DFT results

Q: What does DFT-PBE give for Al1 Co1 Ni1 (space group F-43m, No. 216)?
A: The cell volume V (Z = 4) is 165.6 Å³.

Q: What does DFT (r2SCAN) give for F6 K1 Ta1 (space group Fm-3m, No. 225)?
A: The unit cell volume (32 atoms) is 754.0 Å³.

Task: estimate the rVV10 result for C6H4ClNO (space group P2_1, No. 4).
Answer: unit cell volume 296.9 Å³ and number of formula units Z 2

Task: estimate the DFT (r2SCAN) result for Y2NiIr4P3 (space group P-4m2).
Answer: cell volume V 158.9 Å³, number of formula units Z 1 and volume per atom 15.89 Å³

Q: What does DFT (r2SCAN) give for Cl5 Rb2 Se1 V1 (space group I4mm, No. 107)?
A: The unit cell volume (Z = 2) is 495.7 Å³.

Task: estimate the PET-OMAD-S (machine-learned potential) result for A15 Ta3Au (space group Pm-3n, No. 223).
Answer: unit-cell volume 138.7 Å³ and number of atoms in the cell 8

Task: estimate the DFT (r2SCAN) result for Gd1 H6 Na1 Ni1 (space group F-43m, No. 216).
Answer: volume of the unit cell 325.1 Å³, number of formula units Z 4 and volume per atom 9.030 Å³

Task: estimate the DFT (r2SCAN) result for Pt1 Si1 Ta1 (space group P-62m, No. 189).
Answer: cell volume 136.2 Å³ and number of atoms in the cell 9